Simulation summary

crystal	space group	method	P–O nearest-neighbor distance [angstrom]	Ti–O nearest-neighbor distance [angstrom]	Co–O nearest-neighbor distance [angstrom]	Cr–O nearest-neighbor distance [angstrom]
CoCr2Ti3(PO4)6	P1	r2SCAN+U	1.48	1.86	1.99	2.08